| Formula | Space group | Case | Theory | Remark | Result |
|---|---|---|---|---|---|
| ScGe2SbTe5 | P3m1 | - | r²SCAN+rVV10 | - | ρ 6.036 g/cm3; mean nearest-neighbour distance 2.923 Å; lattice parameter a 4.205 Å; c 17.07 Å; ⟨dNN⟩ (Sb site, 6-fold coordination) 3.100 Å |
| BaAg3Zn2 | Cmcm | - | r²SCAN | - | plasma frequency ωp 3.87 eV; rms electron group velocity at EF 5.48 ×10⁵ m/s; product of resistivity and mean free path 19.5 ×10⁻¹⁶ Ω m²; plasma frequency along the direction where it is lowest 2.78 eV; maximum Drude plasma frequency 4.35 eV; figure of merit ρλ along the optimal transport axis 15.6 ×10⁻¹⁶ Ω m² |
| Al8Pd2La | C2/m | - | r²SCAN | - | shear elastic modulus 61.0 GPa; elastic modulus (E) 152 GPa; Poisson's ratio ν 0.25; ρ 4.79 g/cm3; K 102 GPa; universal anisotropy index (5G_V/GR + KV/KR − 6) 0.45 |
| CdMg5O6 | C2/m | (10-1) facet, terminated by O over Mg5CdO4, from the bulk band edges | r²SCAN | - | surface ionization energy 4.93 eV |
| SrZnPF | P4/nmm | La on Sr's site | r²SCAN with HSE06 band edges | further charges may be stable | (+/0) defect level above the top of the valence band 1.70 eV; (+/0) defect level below the bottom of the conduction band 0.02 eV |
| ZnPd4Ba2Sb3 | P-4m2 | - | r²SCAN | - | reflectance at 450 nm 31 %; reflectance at 550 nm 46 %; reflectance at 633 nm 60 %; reflectance at 650 nm 59 % |
| Al15YEr4 | R-3m | - | r²SCAN | - | average Bader volume per Er atom 16.4 Å^3; average Bader volume per Y atom 16.0 Å^3; average Bader volume per Al atom 19.6 Å^3 |
| IrSrO3 | Cmcm | - | HSE | - | density of electronic states g(E) within roughly 0.4 eV on either side of the Fermi level 0.124 states/eV per atom; near-EF spin polarization -92.93 %; largest atomic spin magnetic moment 0.548 μ_B |
| C18H16N2 | P-1 | - | r²SCAN+rVV10 shifted to the HSE06 gap | - | static index of refraction (electronic only) 1.94; ε∞ 3.78; refractive index at a wavelength of 589 nm 2.09; long-wavelength refractive-index anisotropy 0.670; birefringence at 589 nm 0.905; Abbe coefficient 6.4 |
| C13H13NOS | Pc | - | r²SCAN+rVV10 | - | cell volume per atom 9.3 Å3/atom |
| AgPt4Pd5 | P4/mmm | - | r²SCAN | - | n(Pd 4d) per atom summed over filled states 9.3; DOS-weighted average of E − EF over occupied Pd 4d states -2.64 eV; n(Pt 5d) per atom summed over filled states 8.9; DOS-weighted average of E − EF over occupied Pt 5d states -3.11 eV; n(Ag 4d) per atom summed over filled states 9.8; DOS-weighted average of E − EF over occupied Ag 4d states -4.29 eV |
| Ba4CaTe5 | R-3m | +3% biaxial strain in the (0001) plane | PET-OMat-S (machine-learned potential) | - | cell volume per atom 43.3 Å3/atom |